We ran PET-OMAD-S (machine-learned potential) on Mg$_2$Hg$_5$S$_7$ (No. 160) and found that its unit cell volume (hexagonal axes) is 1028 Å³ and its number of formula units Z is 3.

When RuIr$_3$GeSi$_3$ (No. 146) is calculated with MACE-MPA-0 (machine-learned potential), the unit cell volume (hexagonal axes, 24 atoms) is 322.7 Å³.

We ran rev-vdW-DF2 on Sn$_2$Sb (No. 166) and found that its unit cell volume (hexagonal axes, 18 atoms) is 533.0 Å³.

We ran r2SCAN+rVV10 on ZrSnTe (No. 129) and found that its unit cell volume (Z = 2) is 145.5 Å³ and its volume per atom is 24.25 Å³.

We ran r2SCAN on ordered Mg$_{0.25}$Zn$_{0.75}$O (No. 63) and found that its unit cell volume (32 atoms) is 394.9 Å³.

We ran PBE on In$_2$AlGaP$_3$As (No. 8) and found that its unit cell volume is 387.0 Å³ and its number of formula units Z is 2.

We ran WC on Pt$_3$Ag (No. 25) and found that its unit cell volume is 62.20 Å³ and its number of formula units Z is 1.

We ran r2SCAN+D3(BJ) on InTaSe4 (P-6m2) and found that its unit cell volume is 143.4 Å³, its number of formula units Z is 1 and its volume per atom is 23.91 Å³.

When Ba$_2$TiSnO$_6$ (No. 225) is calculated with MACE-MPA-0+D3(BJ) (machine-learned potential), the unit cell volume (40 atoms) is 539.8 Å³.

We ran PBE on h-ScN (P63/mmc) and found that its unit cell volume (Z = 2) is 54.37 Å³.

When Na$_2$Bi$_2$O$_2$SSe (No. 99) is calculated with r2SCAN+D4, the unit cell volume (8 atoms) is 151.6 Å³.

We ran PET-MAD-S 1.6 (machine-learned potential) on ZnAl2GeN4 (Pm) and found that its unit cell volume (Z = 1) is 87.24 Å³.

When AuCl (No. 138) is calculated with PBE+D3(BJ), the unit cell volume is 196.9 Å³ and the number of formula units Z is 4.

When ZrHf$_2$S$_2$Se$_4$ (No. 5) is calculated with r2SCAN+rVV10, the unit cell volume (18 atoms) is 441.8 Å³ and the volume per atom is 24.54 Å³.

When MnFe2CoPt8 (Pmm2) is calculated with PBE, the unit cell volume is 175.5 Å³ and the number of atoms in the cell is 12.

We ran HSE06 on Li$_5$Pd (No. 189) and found that its unit cell volume is 97.45 Å³ and its number of formula units Z is 1.